Within r²SCAN, K2BaCd2Te4 (C2/m) is found to have a unit cell volume of 713.4 Å³, a number of atoms in the cell of 18 and a volume per atom of 39.63 Å³.

ZnInAsTe (R3m) was studied in HSE06, where its unit cell volume (hexagonal axes) equals 345.4 Å³ and its number of atoms in the cell equals 12.